With r2SCAN+rVV10, we obtain for C9H8BrIOSe (space group P21) a field gradient Vzz (O) of 15.3 ×10²¹ V/m², a field gradient's asymmetry (O) of 0.91, a quadrupole coupling size (O) of 9.49 MHz, a highest NQR line (O) of 2.55 MHz, a field gradient Vzz (Se) of -52.6 ×10²¹ V/m² and a field gradient's asymmetry (Se) of 0.61.